{"formula": "trigonal As₂Li₃Tb", "sg": "P3̄m1", "xc": "PET-OMat corrected by r²SCAN, by thermodynamic integration", "T_melt (ML potential + DFT correction) [K]": 1673, "heat of fusion by a potential corrected by DFT [kJ/mol]": 106.2, "solid-to-liquid volume change predicted by a DFT-corrected ML potential [%]": 14.3}